DFT results

TlBa2LaHf4O12 [Pm, #6] by evGW0 from r²SCAN → minimum direct band gap (evGW0) 5.58 eV